Q: What does DFT-r2SCAN give for Ti2MnCu (No. 123)?
A: The volume is 14.4 Å³ per atom.

Task: estimate the revTPSS result for Cr2GaC MAX phase (P63/mmc).
Answer: volume 10.8 Å³ per atom